* hexagonal Al3FeY3Si2 (P-62m, No. 189): r²SCAN ρ_calc 4.44 g/cm^3
* tetragonal SnGe3Si6 (I-4m2, No. 119), ε_[110] = -1%, uniaxial: PET-MAD-S 1.6 (machine-learned potential) strain-induced change in total energy 0.550 meV/atom, tension-positive uniaxial stress -0.817 GPa
* Tb2S3 (Pnma): HSE06+D3 ρ_calc 6.63 g/cm^3, energy above the convex hull of competing phases -65 meV/atom [lab value: density 6.35 g/cm³ (orthorhombic)]
* tetragonal ZrO2: HSE06 computed minimum direct band gap 5.80 eV, computed energy gap including spin-orbit interaction 5.71 eV [lab value: band gap 5.8 eV (tetragonal); ZrO2 (tetragonal, P42/nmc): smallest direct gap 5.87 eV (film, nanostructure, 5 nm layers in Al2O3 nanolaminate, Al2O3 absorption subtracted, optical transmission and reflection)]